compound	symmetry	functional	result
SiZrN2	P4/mmm	PBEsol	unit cell volume 44.49 Å³; number of atoms in the cell 4
tetragonal LiAgClBr	P4/mmm, No. 123	PBE+D3	cell volume 85.03 Å³; number of formula units Z 1; volume per atom 21.26 Å³
Ga2Si2Se7	C2/m	SevenNet-0 (machine-learned potential)	volume of the unit cell 596.3 Å³; number of atoms in the cell 22; volume per atom 27.10 Å³
orthorhombic ordered Ba₀.₂₅Sr₀.₇₅O	Cmmm, No. 65	vdW-DF2	volume of the conventional unit cell (16 atoms) 312.5 Å³
triclinic C₇H₇NO₆Sr	P1̄, No. 2	r2SCAN+rVV10	unit-cell volume (44 atoms) 442.2 Å³
NaCl-type YH	-	r2SCAN	unit cell volume 121.0 Å³; number of atoms in the cell 8; volume per atom 15.12 Å³
orthorhombic Cd₂Zn₂Te₃Se	Fmm2, No. 42	PBE	unit-cell volume 995.9 Å³; number of atoms in the cell 32
orthorhombic P₂S₅	Fdd2, No. 43	PBEsol	unit cell volume 1371 Å³; number of formula units Z 8; volume per atom 24.49 Å³
monoclinic Sc₈MgC₅ (scandium magnesium carbide)	C2/m, No. 12	r2SCAN	unit cell volume (Z = 2) 471.2 Å³
TaTi2VO8	Pmmm	PBEsol	unit-cell volume 127.6 Å³; number of formula units Z 1
cubic Ru-Cd compound Ru₃Cd₇	Im3̄m, No. 229	PBEsol	unit cell volume (Z = 4) 794.8 Å³; volume per atom 19.87 Å³
tetragonal Sc-Zr-Al compound ScZr₂Al	P4/mmm, No. 123	optPBE-vdW	volume of the unit cell (Z = 1) 84.38 Å³